DFT results

With r2SCAN, we obtain for CoNi2Pt6 (P-1, No. 2) a magnetization of 0.57 T and a spin polarization ratio at the Fermi level of -51 %.

Calculations on MnCu5Zn8 (C2, No. 5) with r2SCAN yield a magnetization of 0.26 T and a spin polarization ratio at the Fermi level of -26 %.

Calculations on Ce5Tl3 (I4/mcm, No. 140) with r2SCAN yield a magnetization of 0.31 T.

With r2SCAN+U+rVV10, we obtain for V2O2(OH)3 (Cm, No. 8) a magnetization of 0.00 T and an energy advantage of parallel spin alignment over the best alternative arrangement of -6 meV per magnetic atom.